First-principles data

PBEsol+DMFT predicts that NiPt5 in Pm has a coefficient of the T-linear term in the electronic heat capacity of 36.450 mJ/(mol K²).
r²SCAN+rVV10 gives AlIn2Se4 in I-42m an energy above hull (E_hull) of 101 meV/atom, an atomisation energy per atom of 3.53 eV per atom, a DOS(E_F) of 0.34 per eV per atom, a band-structure Sommerfeld coefficient γ_band of 5.67 mJ/(mol K²) and a mass per unit volume of 4.79 g cm⁻³.
r2SCAN predicts that CaGa2Si2 in P-3m1 has an energy above hull (E_hull) of 97 meV/atom, an atomisation energy per atom of 3.68 eV per atom, a DOS(E_F) of 0.15 per eV per atom, a band-structure Sommerfeld coefficient γ_band of 1.80 mJ/(mol K²) and a mass per unit volume of 3.74 g cm⁻³.
r²SCAN+U gives CrNiO6Pt in P-31c an energy above hull (E_hull) of 173 meV/atom, a DOS(E_F) of 0.33 per eV per atom, a band-structure Sommerfeld coefficient γ_band of 7.11 mJ/(mol K²), a mass per unit volume of 7.34 g cm⁻³ and a formation energy E_f calculated with spin–orbit coupling (SOC) of -1.123 eV per atom.